Calculated properties

According to r²SCAN+rVV10, monoclinic BaGeS₃ (space group P2₁/c, No. 14) has a closest Ge–S contact distance of 2.16 angstrom and a closest Ba–S contact distance of 3.21 angstrom.